Computed values

We ran r2SCAN on Sc4Pt2Cu in R-3m, #166 and found that its interband ε2 (0.5 eV) is 65, its interband ε2 (0.75 eV) is 35, its interband ε2 (1 eV) is 28, its interband ε2 (1.25 eV) is 25, its interband ε2 (1.5 eV) is 17 and its interband ε2 (2 eV) is 9.1. When Sc2RuPt in Fm-3m, #225 is calculated with r2SCAN, the interband ε2 (0.5 eV) is 93, the interband ε2 (0.75 eV) is 92, the interband ε2 (1 eV) is 50, the interband ε2 (1.25 eV) is 30, the interband ε2 (1.5 eV) is 19 and the interband ε2 (2 eV) is 9.6. When Ta2Te in P4/nmm, #129 is calculated with r2SCAN+rVV10, the interband ε2 (3 eV) is 14 and the interband ε2 (5 eV) is 14. We ran r2SCAN on Nb3C2 in R-3c, #167 and found that its interband ε2 (3 eV) is 15 and its interband ε2 (5 eV) is 11. We ran r2SCAN on Tb3Pd7P4 in C2/m, #12 and found that its interband ε2 (3 eV) is 12 and its interband ε2 (5 eV) is 7.0. We ran r2SCAN on ScMnPd2 in P4/mmm, #123 and found that its interband ε2 (3 eV) is 14 and its interband ε2 (5 eV) is 9.4. We ran r2SCAN on RhPd2Al3 in P-3m1 and found that its interband ε2 (3 eV) is 6.7 and its interband ε2 (5 eV) is 5.2. When PtGeTe4 in C2/m, #12 is calculated with r2SCAN+rVV10, the interband ε2 (0.5 eV) is 39, the interband ε2 (0.75 eV) is 58, the interband ε2 (1 eV) is 54, the interband ε2 (1.25 eV) is 50, the interband ε2 (1.5 eV) is 38 and the interband ε2 (2 eV) is 28. We ran r2SCAN on V2Co9Al in P4/mmm, #123 and found that its interband ε2 (0.5 eV) is 56, its interband ε2 (0.75 eV) is 49, its interband ε2 (1 eV) is 49, its interband ε2 (1.25 eV) is 53, its interband ε2 (1.5 eV) is 48 and its interband ε2 (2 eV) is 38. We ran r2SCAN on ZrCu2Al2 in P4/nmm, #129 and found that its interband ε2 (0.5 eV) is 50, its interband ε2 (0.75 eV) is 36, its interband ε2 (1 eV) is 26, its interband ε2 (1.25 eV) is 15, its interband ε2 (1.5 eV) is 14 and its interband ε2 (2 eV) is 14. When La3Pt8Cu in R3m is calculated with r2SCAN, the interband ε2 (3 eV) is 15 and the interband ε2 (5 eV) is 9.2. When Y2Ir4Ga3Sn in P-4m2, #115 is calculated with r2SCAN, the interband ε2 (3 eV) is 12 and the interband ε2 (5 eV) is 6.9. When BaScMg4 in F-43m, #216 is calculated with r2SCAN, the interband ε2 (0.5 eV) is 81, the interband ε2 (0.75 eV) is 79, the interband ε2 (1 eV) is 30, the interband ε2 (1.25 eV) is 17, the interband ε2 (1.5 eV) is 8.9 and the interband ε2 (2 eV) is 14. When BaSrIr2Si2 in P4mm, #99 is calculated with r2SCAN+rVV10, the interband ε2 (3 eV) is 5.9 and the interband ε2 (5 eV) is 4.8. We ran r2SCAN on NiPd4Au in Pmmm, #47 and found that its interband ε2 (3 eV) is 11 and its interband ε2 (5 eV) is 4.9. We ran r2SCAN on La2GaAl7 in P-4m2 and found that its interband ε2 (3 eV) is 19 and its interband ε2 (5 eV) is 6.7. We ran r2SCAN on V2Ru5As in Pbam, #55 and found that its interband ε2 (0.5 eV) is 44, its interband ε2 (0.75 eV) is 45, its interband ε2 (1 eV) is 43, its interband ε2 (1.25 eV) is 45, its interband ε2 (1.5 eV) is 53 and its interband ε2 (2 eV) is 51. We ran r2SCAN on InGa2Ge in R-3m, #166 and found that its interband ε2 (3 eV) is 7.6 and its interband ε2 (5 eV) is 2.5. We ran r2SCAN on ScZnGa4 in Immm and found that its interband ε2 (3 eV) is 19 and its interband ε2 (5 eV) is 6.3. We ran r2SCAN on Pd7Zn in I4/mmm, #139 and found that its interband ε2 (0.5 eV) is 113, its interband ε2 (0.75 eV) is 63, its interband ε2 (1 eV) is 41, its interband ε2 (1.25 eV) is 31, its interband ε2 (1.5 eV) is 26 and its interband ε2 (2 eV) is 18. We ran r2SCAN on Y3GaO in Pm-3m, #221 and found that its interband ε2 (0.5 eV) is 2.0, its interband ε2 (0.75 eV) is 13, its interband ε2 (1 eV) is 17, its interband ε2 (1.25 eV) is 11, its interband ε2 (1.5 eV) is 17 and its interband ε2 (2 eV) is 25. When TlBa5I4 in I4/m is calculated with r2SCAN+rVV10, the interband ε2 (3 eV) is 2.6 and the interband ε2 (5 eV) is 1.5. When YCu3P2 in C2/m is calculated with r2SCAN, the interband ε2 (3 eV) is 14 and the interband ε2 (5 eV) is 8.0. We ran r2SCAN on Pt6Cu2In in P42/mnm and found that its interband ε2 (3 eV) is 12 and its interband ε2 (5 eV) is 5.2.